Computed values

- orthorhombic Ag3Cu4Ni (Pmm2, No. 25): LDA N(E) within ~0.2 eV of EF 0.308 states/eV per atom
- FeCl2, sheet, two layers, parallel, Cl over Fe: rev-vdW-DF2 N(E) within ~0.2 eV of EF 0.804 states/eV per atom, spin polarization ratio near the Fermi energy -100 %, highest spin magnetic moment among all atomic sites 3.498 μ_B, bilayer binding energy 0.229 J/m^2